Within DFT-r2SCAN, AgKRb<sub>2</sub>F<sub>6</sub> (P2<sub>1</sub>/c, no. 14) is found to have a unit cell volume of 370.0 Å³ and a number of atoms in the cell of 20. Within rev-vdW-DF2, Sc2GeSb2Se7 (P-3m1) is found to have a unit cell volume of 303.6 Å³ and a number of formula units Z of 1.